First-principles data

- α-AgGaO$_2$ [#166], [1$\bar{1}$00], [11$\bar{2}$0] shear strain component = +6.75%: DFT-PBEsol energy relative to the unstrained structure 13.21 meV/atom, shearing stress 5.231 GPa
- BaSrCa$_2$Bi$_2$O [#107]: DFT-r2SCAN bulk modulus B 41 GPa